r2SCAN+rVV10 gives NaNpH$_2$Cl$_8$ in #2 an average electron effective mass of 20.00 mₑ.
r2SCAN predicts that zinc gallium oxide (ZnGa$_2$O$_4$) in #74 has an average electron effective mass of 0.26 mₑ.